We ran r2SCAN on Mg₂ZrRh [P4mm] and found that its elastic constant (C11) is 107 GPa, its elastic constant (C12) is 44.4 GPa, its elastic constant (C13) is 62.4 GPa, its elastic constant (C33) is 69.4 GPa, its elastic constant (C44) is 58.4 GPa and its elastic constant (C66) is 41.9 GPa.